First-principles data

r2SCAN+U+rVV10 run on Na2NiBr4 in #65 finished: energy above hull = 41 meV/atom, density = 3.76 g/cm³
r²SCAN run on LaYZr2O7 in #74 (remark: has imaginary modes) finished: most imaginary phonon frequency = -72 cm-1, highest phonon frequency = 773 cm-1
r²SCAN run on LaY2Cu in #99 finished: formation energy = -0.04 eV per atom
r²SCAN run on Ba4Au3 in #12 finished: mean distance from Au to its 6 nearest neighbours = 3.315 Å
r2SCAN+U run on Li2FeCr(PO4)2 in #11 finished: field gradient Vzz (Fe) = 17.8 ×10²¹ V/m², field gradient's asymmetry (Fe) = 0.40, field gradient Vzz (Cr) = -8.26 ×10²¹ V/m², field gradient's asymmetry (Cr) = 0.28, quadrupole coupling size (Cr) = 30.0 MHz, highest NQR line (Cr) = 15.2 MHz
r2SCAN+rVV10 run on Rb2La2US6 in #12 finished: mean Bader charge (Rb) = 0.82 e, mean Bader charge (La) = 1.92 e, mean Bader charge (U) = 2.14 e, mean Bader charge (S) = -1.27 e
r²SCAN run on Ca3Pd in #63 finished: states at the Fermi level per eV per atom of its element (Ca 3d) = 0.40, states at the Fermi level per eV per atom of its element (Pd 4d) = 0.062
r²SCAN run on Mo3PtB3 in #63 finished: calculated band gap = 0.00 eV
r2SCAN + SOC run on Ba2SnTe3 in #15, free holes finished: Seebeck coefficient at 600 K (doping 1e+18 per cm³) = 750 μV/K, Seebeck coefficient at 600 K (doping 1e+19 per cm³) = 551 μV/K, Seebeck coefficient at 600 K (doping 1e+20 per cm³) = 353 μV/K, Seebeck coefficient at 600 K (doping 1e+21 per cm³) = 155 μV/K
r²SCAN run on Sc6InAl5 in #71 finished: interband ε2 (0.5 eV) = 12, interband ε2 (0.75 eV) = 15, interband ε2 (1 eV) = 19, interband ε2 (1.25 eV) = 26, interband ε2 (1.5 eV) = 40, interband ε2 (2 eV) = 28
HSE run on IrAl5 in Pmmm finished: density of states within about 0.2 eV of the Fermi level = 0.314 states/eV per atom
HSE run on ordered MgSe0.2S0.8 in #139 finished: calculated least direct gap = 3.66 eV, calculated band gap with spin-orbit coupling = 3.43 eV
r²SCAN run on Sc2Se2S in #71 finished: energy above hull = 35 meV/atom, cohesive energy = 5.22 eV/atom, density = 4.01 g/cm³
HSE run on MgHf2O5 in Cmcm, Hf on Mg's site (remark: further charges may be stable) finished: transition level above valence band (-2/-4) = 6.42 eV, transition level below conduction band (-2/-4) = 0.03 eV
r²SCAN run on Y4Ni3Al16 in #123 finished: interband ε2 (3 eV) = 20, interband ε2 (5 eV) = 8.4
r²SCAN run on MnPd4Au in #65 finished: bulk modulus = 165 GPa
r2SCAN+rVV10 run on P63/mmc PtSb(10-10) on Pnma Co2Si(101) finished: work of separation = 2.34 J/m², shortest distance across = 2.41 Å, contact potential = -0.273 eV
r2SCAN+rVV10 run on Pd2PTe2 in #194 finished: states at the Fermi level = 0.51 per eV per atom
r²SCAN run on D03 Fe3Ga(100) surface in #225, top layer a half layer of Fe, then FeGa finished: surface energy = 2.07 J/m²
MS-PBEl run on Sc4C2SbTe in P-6m2 finished: density of states within about 0.4 eV of the Fermi level = 0.311 states/eV per atom
optB88-vdW run on Ga4Al3P3Sb4 in #160, substitutional Si on the P site (site 3 of 3), dopant: Si, 16.7% (remark: doubtful) finished: net spin moment of the cell = 0.094 μB, largest spin moment on one atom = 0.042 μB
r²SCAN run on molybdenum trioxide in #7 finished: electrons per atom (filled shells, Mo 4d) = 3.3, band centre from the valence band top (filled shells, Mo 4d) = -4.16 eV, electrons per atom (filled shells, O 2p) = 4.7, band centre from the valence band top (filled shells, O 2p) = -2.45 eV
r²SCAN run on NdMgPt in P-62m finished: plasma energy = 3.5 eV, root mean square Fermi speed = 0.34 ×10⁶ m/s, coupling weighted logarithmic mean phonon energy = 9.7 meV, coupling weighted root mean square phonon energy = 12 meV, lambda times mean square phonon energy = 120 meV², phonon energy below which half of lambda lies = 10 meV
r²SCAN run on BaBiNbO6 in #163, one bismuth and one niobium atom with their lattice sites swapped, charge: 0 finished: energy to exchange two nearby atoms = -0.49 eV
r²SCAN run on HfCoAl2 in #63 finished: bulk modulus = 148 GPa
r2SCAN+rVV10 shifted to the HSE06 gap run on Fr4HfTe4 in I-42m finished: refractive index at long wavelengths = 2.10, electronic permittivity = 4.43, refractive index at 589 nm = 2.26, birefringence at long wavelengths = 0.015, birefringence at 589 nm = 0.015, Abbe number = 8.0
r2SCAN+rVV10 run on hexagonal close-packed Lu (10-11)/tetragonal NbAs (101) interface finished: work of separation = 3.91 J/m², shortest distance across = 2.81 Å, contact potential = -1.87 eV
r2SCAN+rVV10 run on LiPbBiCl6 in P-31c finished: formation energy = -1.48 eV per atom
r2SCAN shifted to the HSE06 gap + SOC run on bismuth niobate in #15 finished: refractive index at long wavelengths = 2.33, electronic permittivity = 5.43, refractive index at 589 nm = 2.46, birefringence at long wavelengths = 0.418, birefringence at 589 nm = 0.492, Abbe number = 13
r²SCAN run on V2P5 in #62 finished: mean Bader charge (V) = 1.21 e, mean Bader charge (P) = -0.49 e
r2SCAN+rVV10 run on MnAl2Te4 in P-42m finished: energy above hull = 10 meV/atom, cohesive energy = 3.53 eV/atom, density = 4.70 g/cm³, formation energy with spin-orbit coupling = -0.529 eV/atom
r²SCAN run on Ni9Al2Sn in P4/mmm finished: field gradient Vzz (Al) = 0.00 ×10²¹ V/m², field gradient Vzz (Sn) = 2.76 ×10²¹ V/m², field gradient's asymmetry (Sn) = 0.00